Computed values

At the r²SCANh level, LuInO<sub>3</sub> (P6<sub>3</sub>cm, hexagonal) shows a magnetic moment of 0.00 μB/formula unit.